First-principles data

MS-PBEl predicts that intermetallic CeCuAl3 (No. 42) (remark: another spin order may be lower) has a net magnetic moment of 0.84 μB/formula unit. r²SCAN+U predicts that YFeInO4 (yttrium iron indium oxide) (No. 8) has a net magnetic moment of 0.00 μB/formula unit. r2SCAN predicts that Ta2HfMg3Nd2La2Ba2O18 (No. 147) (remark: 4f moments left out) has a net magnetic moment of 0.00 μB/formula unit. r²SCAN+rVV10 predicts that Sc4SiTe3 (No. 13) has a net magnetic moment of 0.00 μB/formula unit.